1. cubic Fe(110) deposited on cubic MgAl2O4(110): r²SCAN+rVV10 (remark: this method failed a lab check: work of separation) work of separation 1.61 J/m²